First-principles data

formula & space group & case & theory & result & expt. \\
\hline
antiperovskite Y$_3$SnC & - & - & r2SCAN meta-GGA & phonon free energy F$_{ph}$(50 K) 36 meV per atom; phonon free energy F$_{ph}$(100 K) 32 meV per atom; phonon free energy F$_{ph}$(200 K) 12 meV per atom; phonon free energy F$_{ph}$(298 K) -17 meV per atom; phonon free energy F$_{ph}$(600 K) -149 meV per atom; phonon free energy F$_{ph}$(1000 K) -382 meV per atom & - \\
CaRh2Zn3 & P6/mmm & - & r2SCAN meta-GGA & DOS at the Fermi level 0.34 per eV per atom & - \\
Sr2PdSn & Amm2 & - & r2SCAN meta-GGA & unscreened Drude ħω_p 3.11 eV; smallest principal Drude plasma energy ħω_p 1.75 eV; lowest-energy plasmon 6.62 eV; −ε$_1$/ε$_2$ at 633 nm 0.33; solar absorptance of an opaque sample 51 %; T$_{lum}$ (film thickness 10 nm) 43 % & - \\
Ga (010)/NbSi$_2$ (0001) (C40 structure) & - & - & r2SCAN+rVV10 & work of interfacial separation per unit area 2.35 J m⁻²; work of adhesion (lesser of the work of separation and twice the metal surface energy) 2.35 J m⁻²; equilibrium interface separation d$_{eq}$ 2.18 Å & - \\
Pd4Se & P-421c & - & PET-OMat-S (machine-learned potential) & lowest zone-centre optic mode frequency (negative when imaginary) 60.29 cm-1 & - \\
Na$_2$NpVO$_6$ & C2/m & - & r2SCAN+U & magnetization M 0.00 μ_B/atom & - \\
In3Al2P2Sb3 & R3m & +2.4% uniaxial strain along [1-100] & SOGGA & ΔE vs. the undeformed cell 3.183 meV per atom; uniaxial stress σ (positive in tension) 1.641 GPa & - \\
Hf$_2$Ti$_2$CrN$_4$ & Cm & - & SevenNet-l3i5 (machine-learned potential) & incompressibility 198 GPa & - \\
NbMoAs$_4$ & Cm & - & r2SCAN meta-GGA & stiffness coefficient c$_{44}$ 106 GPa; stiffness coefficient c$_{55}$ 93.4 GPa; stiffness coefficient c$_{66}$ 86.3 GPa; stiffness coefficient c$_{15}$ -4.9 GPa; stiffness coefficient c$_{25}$ 4.5 GPa; stiffness coefficient c$_{35}$ 1.3 GPa & - \\
AmSI & R$\bar{3}$m & - & HSE06 hybrid DFT & calculated E$_g$ (direct) 1.65 eV & - \\
YGa3Al2N6 & C222 & - & DFT (PBEsol) & incompressibility 173 GPa & - \\
BaO & F-43m & - & r2SCANh & calculated band gap 3.37 eV & BaO (Fm-3m): band gap = 3.9 eV \\